Q: What does r2SCANh give for cubic SrTiO3 (space group Pm-3m)?
A: The heat of formation is -3.48 eV/atom.
In experiments on it, the formation enthalpy is -1670.7 kJ/mol (cubic, 298 K).